First-principles data

Compound	Space group	Functional	Unit cell volume (Z = 2) [Å³]	Volume per atom [Å³]
La1 Pd2 Sb1 Sn1	#129	r2SCAN	226.7	22.67